Computed values

Ag₃Mg₂Y₃ [Immm, No. 71] by r²SCAN → E_hull 70 meV/atom, energy of cohesion 3.27 eV per atom, DOS at E_F 0.52 per eV per atom, bare electronic specific heat coefficient γ 9.76 mJ/(mol K²), mass density 5.60 g/cm^3
Zn₂PdCo [P4/mmm, No. 123] by r²SCAN → E_hull 78 meV/atom, energy of cohesion 3.20 eV per atom, DOS at E_F 0.29 per eV per atom, bare electronic specific heat coefficient γ 2.72 mJ/(mol K²), mass density 9.39 g/cm^3
YScPd2 [P4/mmm] by r²SCAN → E_hull 29 meV/atom, energy of cohesion 4.97 eV per atom, DOS at E_F 0.59 per eV per atom, bare electronic specific heat coefficient γ 5.60 mJ/(mol K²), mass density 7.34 g/cm^3
CoNi2 [C2/m] by r²SCAN → E_hull 24 meV/atom, energy of cohesion 4.67 eV per atom, DOS at E_F 0.96 per eV per atom, bare electronic specific heat coefficient γ 6.78 mJ/(mol K²), mass density 9.23 g/cm^3
Pd₂Ca₆N [P2₁/c, No. 14] by r²SCAN → E_hull 22 meV/atom, energy of cohesion 3.47 eV per atom, DOS at E_F 0.49 per eV per atom, bare electronic specific heat coefficient γ 10.26 mJ/(mol K²), mass density 3.26 g/cm^3
La4IrSeS2 [P2/m] by r2SCAN+rVV10 → E_hull 39 meV/atom, energy of cohesion 6.13 eV per atom, DOS at E_F 0.62 per eV per atom, bare electronic specific heat coefficient γ 11.76 mJ/(mol K²), mass density 6.93 g/cm^3, formation enthalpy with spin-orbit coupling -1.946 eV per atom
Ag₃Pd₆Mn [P2₁/m, No. 11] by r²SCAN → E_hull 46 meV/atom, energy of cohesion 3.79 eV per atom, DOS at E_F 0.39 per eV per atom, bare electronic specific heat coefficient γ 9.1 mJ/(mol K²), mass density 10.81 g/cm^3
Zn₃Pt₄Sc [I4/mmm, No. 139] by r²SCAN → E_hull 0.0 meV/atom, energy of cohesion 4.75 eV per atom, DOS at E_F 0.24 per eV per atom, bare electronic specific heat coefficient γ 4.48 mJ/(mol K²), mass density 14.26 g/cm^3, formation enthalpy with spin-orbit coupling -0.822 eV per atom
Ag₄Pd₂Ca₃ [C2/m, No. 12] by r²SCAN → E_hull 79 meV/atom, energy of cohesion 3.24 eV per atom, DOS at E_F 0.34 per eV per atom, bare electronic specific heat coefficient γ 7.20 mJ/(mol K²), mass density 6.38 g/cm^3
Au₂Ge₂Bi [I4/mmm, No. 139] by r²SCAN → E_hull 172 meV/atom, energy of cohesion 3.21 eV per atom, DOS at E_F 0.34 per eV per atom, bare electronic specific heat coefficient γ 4.05 mJ/(mol K²), mass density 11.67 g/cm^3, formation enthalpy with spin-orbit coupling 0.167 eV per atom
Ti4NiC2 [Cmcm] by r²SCAN → E_hull 39 meV/atom, energy of cohesion 6.24 eV per atom, DOS at E_F 0.48 per eV per atom, bare electronic specific heat coefficient γ 7.84 mJ/(mol K²), mass density 5.26 g/cm^3
Al₃PtSc₂ [R3̄m, No. 166] by r²SCAN → E_hull 18 meV/atom, energy of cohesion 4.96 eV per atom, DOS at E_F 0.66 per eV per atom, bare electronic specific heat coefficient γ 9.30 mJ/(mol K²), mass density 5.86 g/cm^3, formation enthalpy with spin-orbit coupling -0.872 eV per atom
TaK₆As₄ [P6₃mc, No. 186] by r2SCAN+rVV10 → E_hull 13 meV/atom, energy of cohesion 2.99 eV per atom, DOS at E_F 0.86 per eV per atom, bare electronic specific heat coefficient γ 22.3 mJ/(mol K²), mass density 3.16 g/cm^3, formation enthalpy with spin-orbit coupling -0.614 eV per atom
Ba8IrF2 [C2/m] by r2SCAN+rVV10 → E_hull 54 meV/atom, energy of cohesion 3.67 eV per atom, DOS at E_F 0.72 per eV per atom, bare electronic specific heat coefficient γ 18.8 mJ/(mol K²), mass density 4.15 g/cm^3, formation enthalpy with spin-orbit coupling -1.187 eV per atom
OsZnSrO₅ [P1̄, No. 2] by r²SCAN → E_hull 15 meV/atom, energy of cohesion 5.02 eV per atom, DOS at E_F 0.26 per eV per atom, bare electronic specific heat coefficient γ 4.96 mJ/(mol K²), mass density 6.72 g/cm^3, formation enthalpy with spin-orbit coupling -1.825 eV per atom
Pd₃MnAs₂ [P1̄, No. 2] by r²SCAN → E_hull 90 meV/atom, energy of cohesion 3.88 eV per atom, DOS at E_F 0.53 per eV per atom, bare electronic specific heat coefficient γ 7.44 mJ/(mol K²), mass density 9.25 g/cm^3
Pt₂Ir₂La₅ [Cmce, No. 64] by r²SCAN → E_hull 38 meV/atom, energy of cohesion 5.98 eV per atom, DOS at E_F 0.52 per eV per atom, bare electronic specific heat coefficient γ 11.07 mJ/(mol K²), mass density 10.43 g/cm^3, formation enthalpy with spin-orbit coupling -0.921 eV per atom
Sn₃In₃Sr₂ [Pmmm, No. 47] by r²SCAN → E_hull 92 meV/atom, energy of cohesion 2.96 eV per atom, DOS at E_F 0.45 per eV per atom, bare electronic specific heat coefficient γ 8.56 mJ/(mol K²), mass density 6.43 g/cm^3, formation enthalpy with spin-orbit coupling -0.390 eV per atom
Sc₄CBiSb [Cmcm, No. 63] by r²SCAN → E_hull 2 meV/atom, energy of cohesion 4.99 eV per atom, DOS at E_F 0.72 per eV per atom, bare electronic specific heat coefficient γ 11.83 mJ/(mol K²), mass density 5.79 g/cm^3, formation enthalpy with spin-orbit coupling -0.896 eV per atom
Cs2LiEuI6 [Fm-3m] by r2SCAN+rVV10 → E_hull 13 meV/atom, energy of cohesion 3.00 eV per atom, DOS at E_F 0.66 per eV per atom, bare electronic specific heat coefficient γ 15.5 mJ/(mol K²), mass density 4.61 g/cm^3, formation enthalpy with spin-orbit coupling -1.562 eV per atom
AlGa₂Y₆ [Immm, No. 71] by r²SCAN → E_hull 0.0 meV/atom, energy of cohesion 4.26 eV per atom, DOS at E_F 0.43 per eV per atom, bare electronic specific heat coefficient γ 9.18 mJ/(mol K²), mass density 4.74 g/cm^3
ZnIr₃Hf₄ [I4/mmm, No. 139] by r²SCAN → E_hull 64 meV/atom, energy of cohesion 6.85 eV per atom, DOS at E_F 0.43 per eV per atom, bare electronic specific heat coefficient γ 8.16 mJ/(mol K²), mass density 15.77 g/cm^3, formation enthalpy with spin-orbit coupling -0.816 eV per atom
Bi₃InPd₄Sr₂ [P4̄m2, No. 115] by r2SCAN+rVV10 → E_hull 50 meV/atom, energy of cohesion 3.84 eV per atom, DOS at E_F 0.51 per eV per atom, bare electronic specific heat coefficient γ 12.1 mJ/(mol K²), mass density 9.12 g/cm^3, formation enthalpy with spin-orbit coupling -0.611 eV per atom
RuNiNb₆ [I4/mmm, No. 139] by r²SCAN → E_hull 102 meV/atom, energy of cohesion 6.28 eV per atom, DOS at E_F 1.11 per eV per atom, bare electronic specific heat coefficient γ 20.88 mJ/(mol K²), mass density 8.98 g/cm^3
In₅AgY₃ [P6̄2m, No. 189] by r²SCAN → E_hull 10 meV/atom, energy of cohesion 3.59 eV per atom, DOS at E_F 0.45 per eV per atom, bare electronic specific heat coefficient γ 9.54 mJ/(mol K²), mass density 7.09 g/cm^3
RhTiGe [Pnma, No. 62] by r²SCAN → E_hull 13 meV/atom, energy of cohesion 5.49 eV per atom, DOS at E_F 0.79 per eV per atom, bare electronic specific heat coefficient γ 5.58 mJ/(mol K²), mass density 8.20 g/cm^3
IrRuCaC₂ [I4̄m2, No. 119] by r²SCAN → E_hull 369 meV/atom, energy of cohesion 6.01 eV per atom, DOS at E_F 0.38 per eV per atom, bare electronic specific heat coefficient γ 4.50 mJ/(mol K²), mass density 8.33 g/cm^3, formation enthalpy with spin-orbit coupling 0.144 eV per atom
AlGaMg₆ [P4/mmm, No. 123] by r²SCAN → E_hull 31 meV/atom, energy of cohesion 2.12 eV per atom, DOS at E_F 0.37 per eV per atom, bare electronic specific heat coefficient γ 7.04 mJ/(mol K²), mass density 2.47 g/cm^3
Sr3Pd6Al2 [Im-3m] by r²SCAN → E_hull 44 meV/atom, energy of cohesion 4.10 eV per atom, DOS at E_F 0.40 per eV per atom, bare electronic specific heat coefficient γ 10.2 mJ/(mol K²), mass density 6.87 g/cm^3
Y6Ir5Au [Immm] by r²SCAN → E_hull 11 meV/atom, energy of cohesion 6.19 eV per atom, DOS at E_F 0.41 per eV per atom, bare electronic specific heat coefficient γ 11.5 mJ/(mol K²), mass density 11.48 g/cm^3, formation enthalpy with spin-orbit coupling -0.851 eV per atom
Mg8RuZn2 [C2/m] by r²SCAN → E_hull 74 meV/atom, energy of cohesion 2.11 eV per atom, DOS at E_F 0.44 per eV per atom, bare electronic specific heat coefficient γ 11.3 mJ/(mol K²), mass density 3.37 g/cm^3
AlGa₄Ca [P6/mmm, No. 191] by r²SCAN → E_hull 103 meV/atom, energy of cohesion 3.09 eV per atom, DOS at E_F 0.35 per eV per atom, bare electronic specific heat coefficient γ 4.86 mJ/(mol K²), mass density 5.03 g/cm^3